Calculated properties

r²SCAN gives U3O8(OH)2 (P-1, no. 2) an isochoric heat capacity C_V at T = 50 K of 57 J/(mol K), an isochoric heat capacity C_V at T = 100 K of 134 J/(mol K), an isochoric heat capacity C_V at T = 200 K of 225 J/(mol K), an isochoric heat capacity C_V at T = 298 K of 273 J/(mol K), an isochoric heat capacity C_V at T = 600 K of 328 J/(mol K) and an isochoric heat capacity C_V at T = 1000 K of 350 J/(mol K).